We ran a learned potential, harmonic, at constant volume, on a structure that the potential relaxed and DFT didn't on GdZrIr₂H₄ in Amm2 (element: H) and found that its harmonic heat capacity at 298 K by a learned potential is 112.8 J/(mol K).
We ran a learned potential, harmonic, at constant volume, on a structure that the potential relaxed and DFT didn't on Sc₃RuC₄ in Immm (element: Ru) and found that its harmonic heat capacity at 298 K by a learned potential is 143.2 J/(mol K).